- KTaTe<sub>2</sub> in P6<sub>3</sub>/mmc: r2SCAN+rVV10 magnetic moment 0.00 μB/formula unit
- K<sub>2</sub>SrNiN<sub>6</sub>O<sub>12</sub> in Fm-3: AM05 magnetic moment 2.00 μB/formula unit